According to r2SCAN+rVV10, the (100) orthorhombic SiS2 surface (S termination above Si) has a mean of the two principal surface stresses (tension positive) of 0.0 N/m. According to r2SCAN+U, NbVO4 [P2_1/c, monoclinic] has a heat of formation of -2.81 eV/atom. According to r2SCAN+rVV10, SiO2 (100) [P4_12_12] grown on Li2CN2 (101) [I4/mmm] has a minimum interfacial distance of 1.72 Å. At the r2SCAN meta-GGA level, CaNiSn3 [Cmmm] shows an intraband plasma frequency of 4.07 eV, a Fermi-surface rms average of vF of 6.86 ×10⁵ m/s, a figure of merit ρ0λ of 22.0 ×10⁻¹⁶ Ω m², a minimum plasma frequency of 2.25 eV, a maximum Drude plasma frequency of 5.03 eV and a resistivity scaling figure of merit ρλ for the best axis of 15.4 ×10⁻¹⁶ Ω m². According to r2SCAN+rVV10, Sb16Te3 [R-3m] has a stiffness coefficient c11 of 93.3 GPa, a stiffness coefficient c12 of 28.6 GPa, a stiffness coefficient c13 of 25.6 GPa, a stiffness coefficient c33 of 39.7 GPa, a stiffness coefficient c44 of 37.5 GPa and a stiffness coefficient c14 of 21.1 GPa. At the r2SCAN meta-GGA level, chalcopyrite BeGeAs2 shows an ion-clamped dielectric constant (r²SCAN) of 11.14. At the r2SCAN-L level, Mn2CoAl3 [P4/mmm, tetragonal] (ε_biax = +3% in the (001) plane) shows a DOS near EF (about ±0.2 eV) of 0.517 states/eV per atom, an electron spin polarization in an energy window around EF of -58.72 % and a largest on-site spin moment of 2.057 μB. At the r2SCAN meta-GGA level, KGaBr3 [C2/m, monoclinic] (constrained to the RbGaBr3 lattice) shows an average high-frequency dielectric constant of 2.800 and a n_avg (long-wavelength limit, mean over directions) of 1.673. At the r2SCAN+rVV10 with HSE06 band edges level, Pt (111) [Fm-3m] on a B6O (0001) [R-3m] substrate (remark: this method failed a lab check: a barrier's change between two metals on one substrate) shows an n-type SBH of 0.814 eV and a p-type SBH of 1.99 eV. At the r2SCAN+rVV10 level, KBa3PbBi [Pmc21] shows a heat of formation of -0.81 eV/atom. At the r2SCAN meta-GGA level, NbAuZnAl [Pmmm, orthorhombic] (remark: metallic, and in good metals electrons carry most of the heat) shows a ratio of bulk modulus to shear modulus of 2.18, a longitudinal sound velocity of 4.97 km s⁻¹, a S-wave velocity VS of 2.65 km s⁻¹, a mean acoustic wave velocity of 2.96 km s⁻¹, a Debye characteristic temperature of 350 K and a κ_min of 0.90 W/mK. At the PET-OMat-S (machine-learned potential) level, Hf2Mn [I4/mmm, tetragonal] shows a frequency of the lowest Γ-point optical mode (negative values denote imaginary frequencies) of 82.87 cm-1.